First-principles data

crystal & space group & theory & remark & κph ∥ c at 300 K [W m⁻¹ K⁻¹] \\
\hline
ZnSnN2 (zinc tin nitride) & R3m & GGA-PBEsol & doubtful & 33.41 \\